Computed values

Within HSE06+SOC, valence-band holes in Sc6TeO12 (R-3, No. 148) is found to have a max. power factor/τ (T = 300 K) of 18 ×10¹⁰ W/(m K² s), a max. power factor/τ (T = 600 K) of 27 ×10¹⁰ W/(m K² s) and a max. power factor/τ (T = 900 K) of 29 ×10¹⁰ W/(m K² s).
Valence-band holes in ordered CaTe0.8Se0.2 (Immm, No. 71) was studied in HSE06+SOC, where its maximum S²σ/τ at 300 K for abs(S) ≥ 100 μV/K equals 4.0 ×10¹⁰ W/(m K² s).